* orthorhombic Zr2Au3Ga (space group No. 69): r2SCAN energy above hull (E_hull) 43 meV per atom, cohesive energy 4.70 eV atom⁻¹, DOS(EF) 0.48 per eV per atom, Sommerfeld constant without mass enhancement 6.78 mJ/(mol K²), crystal density 12.79 g cm⁻³, energy of formation including the spin-orbit interaction -0.649 eV atom⁻¹
* orthorhombic Y2Cu3In (space group No. 69): r2SCAN energy above hull (E_hull) 103 meV per atom, cohesive energy 4.00 eV atom⁻¹, DOS(EF) 0.73 per eV per atom, Sommerfeld constant without mass enhancement 10.26 mJ/(mol K²), crystal density 6.62 g cm⁻³
* CaCuAl2 (space group Cmcm): r2SCAN energy above hull (E_hull) 0.0 meV per atom, cohesive energy 3.65 eV atom⁻¹, DOS(EF) 0.36 per eV per atom, Sommerfeld constant without mass enhancement 3.36 mJ/(mol K²), crystal density 3.41 g cm⁻³
* YB (space group Pnma): r2SCAN energy above hull (E_hull) 52 meV per atom, cohesive energy 5.58 eV atom⁻¹, DOS(EF) 0.24 per eV per atom, Sommerfeld constant without mass enhancement 1.12 mJ/(mol K²), crystal density 4.52 g cm⁻³
* rhombohedral Pd3NiSn2Sb6 (space group No. 148): PBEsol+DMFT Sommerfeld coefficient 8.51 mJ/(mol K²)
* TiCdGa2 (space group P4/mmm): PBEsol+DMFT Sommerfeld coefficient 3.784 mJ/(mol K²)
* monoclinic La2CoAg (space group No. 11), uniaxially strained by -0.75% along [010]: PBEsol+DMFT Sommerfeld coefficient 7.752 mJ/(mol K²)
* rhombohedral LaNiIr2Al4 (space group No. 166): r2SCAN energy above hull (E_hull) 45 meV per atom, cohesive energy 5.48 eV atom⁻¹, DOS(EF) 0.39 per eV per atom, Sommerfeld constant without mass enhancement 7.44 mJ/(mol K²), crystal density 8.39 g cm⁻³, energy of formation including the spin-orbit interaction -0.819 eV atom⁻¹